First-principles data

La2Sr2O5 (#64) by AMSET without the carriers' screening of phonons (r2SCAN's bands fitted to HSE06's, with spin-orbit coupling) => μn at 600 K from AMSET 3 cm²/Vs, peak n-type thermoelectric power factor S²σ at 600 K from AMSET 1.8 μW/(cm K²), n-type Seebeck coefficient S (10¹⁹ cm⁻³, 600 K, AMSET) -387 μV/K, maximum n-type thermoelectric figure of merit at 600 K for an assumed κL 0.10, electron drift mobility along the second-best axis at T = 600 K from AMSET 3 cm²/Vs, Fröhlich scattering rate for electrons in the pristine material at 600 K 547.8 per ps